Calculated properties

When Cd3Al2F12 [Ia-3d, No. 230] is calculated with r2SCAN+U, scaled to measurement, the energy of Mn²⁺'s emission from r2SCAN+U is 2.40 eV.